- orthorhombic NiNbHfSi3 (Amm2, no. 38): HSE cell volume 182.8 Å³, number of atoms in the cell 12
- triclinic MoWCl6 (P1, no. 1): r2SCAN+rVV10 cell volume V 178.6 Å³, number of formula units Z 1
- rhombohedral AlGa2ScO6 (R3, no. 146): GGA-PBE volume of the conventional unit cell (hexagonal axes) 305.2 Å³, number of atoms in the cell 30, volume per atom 10.17 Å³
- delafossite CuInO2 (R-3m): GGA-PBE unit-cell volume (hexagonal axes, Z = 3) 172.5 Å³, volume per atom 14.37 Å³
- trigonal Pb3Se2Te (P-3m1, no. 164): DFT-LDA cell volume 174.6 Å³, number of atoms in the cell 6
- ScNbPS2 (R3m): PBE+D3(BJ) cell volume (hexagonal axes, Z = 3) 278.6 Å³, volume per atom 18.58 Å³
- tetragonal V3CrZn4Mg24O32 (P4/mmm, no. 123): r2SCAN+U unit cell volume (64 atoms) 608.0 Å³
- cubic GaCuRhIr (F-43m, no. 216): HSE volume of the unit cell (16 atoms) 211.1 Å³, volume per atom 13.20 Å³
- A7 elemental antimony: rev-vdW-DF2 unit cell volume (hexagonal axes) 187.3 Å³, number of atoms in the cell 6, volume per atom 31.21 Å³
- tetragonal Ti2PbSnO6 (P4mm, no. 99): OFR2 volume of the conventional unit cell 130.1 Å³, number of atoms in the cell 10, volume per atom 13.01 Å³
- BaSrPCl (R3m): r²SCAN unit cell volume (hexagonal axes) 393.2 Å³, number of formula units Z 3, volume per atom 32.76 Å³
- rhombohedral Sn2CdAs2 (R-3m, no. 166): r2SCAN+rVV10 cell volume (hexagonal axes) 363.6 Å³, number of formula units Z 3, volume per atom 24.24 Å³